Q: What does vdW-DF-C09 give for ReVS3Te (space group #156) (remark: another spin order may be lower)?
A: The net magnetic moment is 0.64 μB per formula unit.

Q: What does TASK give for LaY2Co4Pb2 (space group C2/m) (remark: another spin order may be lower)?
A: The magnetic moment is 4.22 μB per formula unit.

Task: estimate the r2SCAN+rVV10 result for VNb3Te8 (space group #166).
Answer: magnetic moment per formula unit 0.00 μB

Task: estimate the r²SCAN result for SrBiO2I (space group Cmcm).
Answer: magnetic moment 0.00 μB per formula unit